DFT results

Sb2B3N5 in #119, fixed Al2B3N5 cell
functional: SCAN+rVV10
density of states within about 0.2 eV of the Fermi level: 0.095 states/eV per atom

β-Si3N4 in P63/m, Ag on Si's site
functional: r²SCAN with HSE06 band edges
transition level above valence band (+1/0): 0.42 eV
transition level below conduction band (+1/0): 5.35 eV
transition level above valence band (0/-1): 1.30 eV
transition level below conduction band (0/-1): 4.46 eV
transition level above valence band (-1/-2): 2.23 eV
transition level below conduction band (-1/-2): 3.54 eV

melt-quenched amorphous SiN:H (58 at.% Si, 33 at.% N and 9 at.% H, 2.258 g/cc)
functional: r²SCAN+rVV10
remark: a learned potential made the glass
Young's modulus: 119 GPa
mean coordination: 3.58
mean bond length: 2.004 Å
formation energy: -0.439 eV/atom
pressure: -4.2 GPa

Zr-Nb-Fe compound ZrNb3Fe8 in #156, double counting: fixed, bands: r2scan, kelvin: 600
functional: r²SCAN+DMFT at 600 K with a fixed double counting
magnetic ions' share of the states at the poorer edge of the gap by DMFT, taken as 0 if there is no gap or a wide band sets it: 0.00 %